{"formula": "Nb14RhZn", "sg": "Cmmm", "xc": "r²SCAN", "absorption of a small sphere in water (400 to 700 nm) [μm²/μm³]": 13, "absorption of a small sphere in water (700 to 1350 nm) [μm²/μm³]": 3.2}
{"formula": "Zr2TaMo3", "sg": "R-3m", "xc": "r²SCAN", "absorption of a small sphere in water (400 to 700 nm) [μm²/μm³]": 9.8, "absorption of a small sphere in water (700 to 1350 nm) [μm²/μm³]": 3.2}
{"formula": "Ba2Au3As", "sg": "Fmmm", "xc": "r²SCAN", "absorption of a small sphere in water (400 to 700 nm) [μm²/μm³]": 21, "absorption of a small sphere in water (700 to 1350 nm) [μm²/μm³]": 5.1}
{"formula": "Mn2VAl", "sg": "P4/mmm", "xc": "r²SCAN", "absorption of a small sphere in water (400 to 700 nm) [μm²/μm³]": 11, "absorption of a small sphere in water (700 to 1350 nm) [μm²/μm³]": 5.9}
{"formula": "LuPdCuCd", "sg": "F-43m", "xc": "r²SCAN", "absorption of a small sphere in water (400 to 700 nm) [μm²/μm³]": 40, "absorption of a small sphere in water (700 to 1350 nm) [μm²/μm³]": 1.7}
{"formula": "SrMg22Ga6", "sg": "Fm-3m", "xc": "r²SCAN", "absorption of a small sphere in water (400 to 700 nm) [μm²/μm³]": 10, "absorption of a small sphere in water (700 to 1350 nm) [μm²/μm³]": 3.3}
{"formula": "LaScSn", "sg": "P4/nmm", "xc": "r²SCAN", "absorption of a small sphere in water (400 to 700 nm) [μm²/μm³]": 15, "absorption of a small sphere in water (700 to 1350 nm) [μm²/μm³]": 5.0}
{"formula": "Ta5W4Cr", "sg": "P4/mmm", "xc": "r²SCAN", "absorption of a small sphere in water (400 to 700 nm) [μm²/μm³]": 13, "absorption of a small sphere in water (700 to 1350 nm) [μm²/μm³]": 5.0}
{"formula": "Nb2MnPd", "sg": "P4/mmm", "xc": "r²SCAN", "absorption of a small sphere in water (400 to 700 nm) [μm²/μm³]": 12, "absorption of a small sphere in water (700 to 1350 nm) [μm²/μm³]": 3.6}
{"formula": "NbRh4Al5", "sg": "P4/mmm", "xc": "r²SCAN", "absorption of a small sphere in water (400 to 700 nm) [μm²/μm³]": 17, "absorption of a small sphere in water (700 to 1350 nm) [μm²/μm³]": 5.5}
{"formula": "YRhPtZn", "sg": "F-43m", "xc": "r²SCAN", "absorption of a small sphere in water (400 to 700 nm) [μm²/μm³]": 22, "absorption of a small sphere in water (700 to 1350 nm) [μm²/μm³]": 5.5}
{"formula": "SrY2Se3", "sg": "P-3m1", "xc": "r²SCAN+rVV10", "absorption of a small sphere in water (400 to 700 nm) [μm²/μm³]": 33, "absorption of a small sphere in water (700 to 1350 nm) [μm²/μm³]": 14}
{"formula": "BaSrMgAl", "sg": "F-43m", "xc": "r²SCAN", "absorption of a small sphere in water (400 to 700 nm) [μm²/μm³]": 29, "absorption of a small sphere in water (700 to 1350 nm) [μm²/μm³]": 7.4}
{"formula": "Sr2C2I", "sg": "P-1", "xc": "r²SCAN+rVV10", "absorption of a small sphere in water (400 to 700 nm) [μm²/μm³]": 14, "absorption of a small sphere in water (700 to 1350 nm) [μm²/μm³]": 15}
{"formula": "TiV2Co", "sg": "Immm", "xc": "r²SCAN", "absorption of a small sphere in water (400 to 700 nm) [μm²/μm³]": 10, "absorption of a small sphere in water (700 to 1350 nm) [μm²/μm³]": 3.6}
{"formula": "B2 rhodium aluminide", "xc": "r²SCAN", "absorption of a small sphere in water (400 to 700 nm) [μm²/μm³]": 17, "absorption of a small sphere in water (700 to 1350 nm) [μm²/μm³]": 7.5}
{"formula": "CaPd6Sn4", "sg": "P-6m2", "xc": "r²SCAN", "absorption of a small sphere in water (400 to 700 nm) [μm²/μm³]": 20, "absorption of a small sphere in water (700 to 1350 nm) [μm²/μm³]": 5.8}
{"formula": "ScIr4ZnGa2", "sg": "P4/mmm", "xc": "r²SCAN", "absorption of a small sphere in water (400 to 700 nm) [μm²/μm³]": 11, "absorption of a small sphere in water (700 to 1350 nm) [μm²/μm³]": 6.8}
{"formula": "W2Si", "sg": "I4/mcm", "xc": "r²SCAN", "absorption of a small sphere in water (400 to 700 nm) [μm²/μm³]": 13, "absorption of a small sphere in water (700 to 1350 nm) [μm²/μm³]": 5.2}
{"formula": "TiNbGaAl", "sg": "Pmmm", "xc": "r²SCAN", "absorption of a small sphere in water (400 to 700 nm) [μm²/μm³]": 16, "absorption of a small sphere in water (700 to 1350 nm) [μm²/μm³]": 5.6}
{"formula": "Mg2AuGa3", "sg": "Pmm2", "xc": "r²SCAN", "absorption of a small sphere in water (400 to 700 nm) [μm²/μm³]": 12, "absorption of a small sphere in water (700 to 1350 nm) [μm²/μm³]": 2.5}
{"formula": "LuCu6O8I", "sg": "Fm-3m", "xc": "r²SCAN", "absorption of a small sphere in water (400 to 700 nm) [μm²/μm³]": 19, "absorption of a small sphere in water (700 to 1350 nm) [μm²/μm³]": 7.5}
{"formula": "Y4Rh2In5", "sg": "P2/m", "xc": "r²SCAN", "absorption of a small sphere in water (400 to 700 nm) [μm²/μm³]": 21, "absorption of a small sphere in water (700 to 1350 nm) [μm²/μm³]": 4.4}
{"formula": "Rh14CuZn", "sg": "P4/mmm", "xc": "r²SCAN", "absorption of a small sphere in water (400 to 700 nm) [μm²/μm³]": 7.5, "absorption of a small sphere in water (700 to 1350 nm) [μm²/μm³]": 1.4}